First-principles data

With r²SCAN, we obtain for Mn2Fe2Ir4B in P4/mmm a unit-cell volume (9 atoms) of 117.5 Å³ and a volume per atom of 13.06 Å³.
Calculations on orthorhombic Ru11Mo in Pmm2 with SevenNet-0 (machine-learned potential) yield a unit cell volume of 170.0 Å³ and a number of atoms in the cell of 12.
Calculations on monoclinic Mg3ZnSe2S2 in Cm with PBEsol yield a volume of the unit cell of 374.1 Å³, a number of atoms in the cell of 16 and a volume per atom of 23.38 Å³.
With r²SCAN+rVV10, we obtain for orthorhombic SiTe in Cmc2_1 a unit-cell volume of 229.9 Å³, a number of atoms in the cell of 8 and a volume per atom of 28.73 Å³.
Calculations on hexagonal LiSnN in P6_3mc with LDA yield a unit cell volume of 88.18 Å³, a number of atoms in the cell of 6 and a volume per atom of 14.70 Å³.
With PBEsol, we obtain for monoclinic GeSiO4 in P2 a unit cell volume of 237.5 Å³, a number of formula units Z of 3 and a volume per atom of 13.19 Å³.
Calculations on hexagonal Hf4AuSiC2 in P-6m2 with r²SCAN yield a unit cell volume of 127.4 Å³ and a number of atoms in the cell of 8.
Calculations on monoclinic Ag2AcScSe4 in P2/m with HSE06 yield a unit cell volume of 203.6 Å³, a number of atoms in the cell of 8 and a volume per atom of 25.45 Å³.
With r²SCAN, we obtain for monoclinic PbTa2V2O11 in Cm a cell volume V of 479.4 Å³ and a number of formula units Z of 2.
With r²SCAN, we obtain for monoclinic Sr2PdWO6 in P2_1/c a unit cell volume (Z = 2) of 263.6 Å³.
With r²SCAN, we obtain for Cs2Ba2(CO3)3 in I213 a unit cell volume of 1113 Å³ and a number of atoms in the cell of 64.
Calculations on orthorhombic Ba2SrSn3O9 in Cmmm with PBEsol yield a conventional cell volume (Z = 2) of 414.8 Å³.
With MACE-MPA-0 (machine-learned potential), we obtain for tetragonal LaAu2ZnIn in P4/nmm (remark: doubtful: it relaxed to a cell whose proportions differ from the given one's by over 8%) a conventional cell volume of 232.3 Å³ and a number of formula units Z of 2.
With PBEsol, we obtain for orthorhombic LaZnAl in Imm2 a volume of the conventional unit cell of 265.9 Å³, a number of atoms in the cell of 12 and a volume per atom of 22.16 Å³.
Calculations on triclinic Ca2Bi2(PO4)3Cl in P1 with r²SCAN yield a unit cell volume of 290.2 Å³ and a number of formula units Z of 1.
With r²SCAN+D3(BJ), we obtain for trigonal GeSSe in P3m1 a volume of the unit cell of 63.73 Å³ and a number of atoms in the cell of 3.
With r²SCAN+rVV10, we obtain for rhombohedral Y3SCl3 in R-3 a cell volume V (hexagonal axes, Z = 6) of 1055 Å³.
Calculations on B11 TiAu with AM05 yield a cell volume V of 65.52 Å³ and a number of formula units Z of 2.
With r²SCAN+rVV10, we obtain for tetragonal MgHgCd2S4 in I-42m a unit-cell volume (16 atoms) of 391.7 Å³.
Calculations on hexagonal Ir3Rh in P-6m2 with PBEsol yield a unit cell volume of 55.89 Å³ and a number of formula units Z of 1.
With Stillinger-Weber (force field), we obtain for Zn2SSe in P63mc a cell volume V of 171.4 Å³, a number of formula units Z of 2 and a volume per atom of 21.42 Å³.
With PET-OMat-S (machine-learned potential), we obtain for orthorhombic Y2Ni2Ga in Immm a volume of the conventional unit cell of 186.1 Å³ and a number of atoms in the cell of 10.
Calculations on Cu3Au-type Ag3Au with PBEsol yield a volume of the conventional unit cell (4 atoms) of 66.83 Å³.
Calculations on hexagonal Ta2TiN3 in P-6 with PBE yield a volume of the unit cell (6 atoms) of 67.35 Å³ and a volume per atom of 11.22 Å³.